Computed values

PBEsol gives Mn3B [Pnma, orthorhombic] a refractive index at 589 nm of 3.784 and a refractive index at 193 nm of 1.126.
r2SCAN+U shifted to the HSE06 gap predicts that SrNi2(AsO4)2 [R-3, rhombohedral] has an ordinary-ray index of refraction at a wavelength of 589 nm of 1.88 and a refractive index along the c axis at 589 nm of 1.86.